DFT results

| crystal | symmetry | method | remark | result |
|---|---|---|---|---|
| cubic scandia | #206 | r2SCAN+U | - | net magnetic moment 0.00 μB/formula unit |
| CaNi2Sn | #166 | r2SCAN meta-GGA | - | total spin moment 0.00 μB per formula unit |
| chromium diantimonide (CrSb2) | #34 | optB86b-vdW | - | total spin moment per formula unit 0.00 μB |
| strontium metavanadate (SrV2O6) | #12 | r2SCAN+rVV10 | - | net moment 0.00 μB/formula unit |
| CsIr2O6 | #227 | GGA-PBEsol | - | magnetic moment 0.67 μB per formula unit |
| H12CuGeN2O6 | P-1 | r2SCAN+D3(BJ) | another spin order may be lower | magnetic moment 1.00 μB per formula unit |
| ilmenite-type calcium metaplumbate | #148 | HSE06 hybrid DFT | - | net magnetic moment per formula unit 0.00 μB |
| CrRbSe2 | #160 | r2SCAN meta-GGA | - | total spin moment 3.0 μB per formula unit |
| (H3O)8NiSn3Cl24·32H2O | #2 | r2SCAN+rVV10 | - | magnetic moment 0.00 μB/formula unit |
| GdCuO3 | R-3c | HSE06 hybrid DFT | - | total spin moment per formula unit 0.00 μB |
| Ni2Pd | #164 | r2SCAN meta-GGA | - | magnetic moment 1.83 μB per formula unit |
| CePt2Sn2 | #11 | r2SCAN meta-GGA | the magnetic order is undecided | magnetic moment 1.10 μB/formula unit |